Sr5Bi2O2 in P4/mmm, p-type carriers
functional: HSE06 + spin-orbit coupling
Seebeck coefficient (1e+18 cm⁻³ doping, 300 K): 289 uV/K
Seebeck coefficient (1e+19 cm⁻³ doping, 300 K): 125 uV/K
Seebeck coefficient (1e+20 cm⁻³ doping, 300 K): 60 uV/K

Ba2MgGa2P4 in C2/m, p-type carriers
functional: HSE06 + spin-orbit coupling
Seebeck coefficient (1e+18 cm⁻³ doping, 300 K): 617 uV/K
Seebeck coefficient (1e+19 cm⁻³ doping, 300 K): 419 uV/K
Seebeck coefficient (1e+20 cm⁻³ doping, 300 K): 223 uV/K
Seebeck coefficient (1e+21 cm⁻³ doping, 300 K): 55 uV/K

SrLaTa2O3N3 in P1, p-type carriers
functional: HSE06 + spin-orbit coupling
Seebeck coefficient (1e+18 cm⁻³ doping, 300 K): 616 uV/K
Seebeck coefficient (1e+19 cm⁻³ doping, 300 K): 418 uV/K
Seebeck coefficient (1e+20 cm⁻³ doping, 300 K): 224 uV/K
Seebeck coefficient (1e+21 cm⁻³ doping, 300 K): 67 uV/K

CuAlSeS in Cc, conduction electrons
functional: HSE06 + spin-orbit coupling
Seebeck coefficient (1e+18 cm⁻³ doping, 300 K): -289 uV/K
Seebeck coefficient (1e+19 cm⁻³ doping, 300 K): -118 uV/K
Seebeck coefficient (1e+20 cm⁻³ doping, 300 K): -56 uV/K

Ca2HfTiO6 in P2_1/c, p-type carriers
functional: HSE06 + spin-orbit coupling
Seebeck coefficient (1e+18 cm⁻³ doping, 300 K): 593 uV/K
Seebeck coefficient (1e+19 cm⁻³ doping, 300 K): 397 uV/K
Seebeck coefficient (1e+20 cm⁻³ doping, 300 K): 220 uV/K
Seebeck coefficient (1e+21 cm⁻³ doping, 300 K): 105 uV/K

CeHf3O8 in P1, p-type carriers
functional: r2SCAN + spin-orbit coupling
Seebeck coefficient (1e+18 cm⁻³ doping, 300 K): 658 uV/K
Seebeck coefficient (1e+19 cm⁻³ doping, 300 K): 460 uV/K
Seebeck coefficient (1e+20 cm⁻³ doping, 300 K): 267 uV/K
Seebeck coefficient (1e+21 cm⁻³ doping, 300 K): 110 uV/K

La3BiO3 in C2/m, p-type carriers
functional: HSE06 + spin-orbit coupling
Seebeck coefficient (1e+18 cm⁻³ doping, 300 K): 474 uV/K
Seebeck coefficient (1e+19 cm⁻³ doping, 300 K): 282 uV/K
Seebeck coefficient (1e+20 cm⁻³ doping, 300 K): 128 uV/K
Seebeck coefficient (1e+21 cm⁻³ doping, 300 K): 35 uV/K

Na3Al(HPO4)(PO4)(OH) in C2/m, electrons
functional: HSE06 + spin-orbit coupling
Seebeck coefficient (1e+18 cm⁻³ doping, 300 K): -410 uV/K
Seebeck coefficient (1e+19 cm⁻³ doping, 300 K): -218 uV/K
Seebeck coefficient (1e+20 cm⁻³ doping, 300 K): -71 uV/K